Pd4Pt3Au2 (C2/m) by r2SCAN -> total magnetic moment per formula unit 2.04 μB
Ni2Si4VZr (P4mm) by LDA -> net magnetic moment 0.00 μB/formula unit
GaScY (P-62m) by r2SCAN -> magnetic moment 1.17 μB per formula unit
Cs2F6Si (Fm-3m) by HSE06 -> total spin moment per formula unit 0.00 μB
C8H16CuN4O2 (P-1) by r2SCAN+rVV10 -> net moment per formula unit 0.00 μB
Eu2STe (P4/mmm) by LDA (remark: another spin order may be lower) -> magnetic moment 13.85 μB/formula unit
NaMnI3 (P21/m) by r2SCAN+U+rVV10 -> net magnetic moment 0.00 μB per formula unit
Mo3NZn3 (Fd-3m) by r2SCAN -> net moment per formula unit 0.00 μB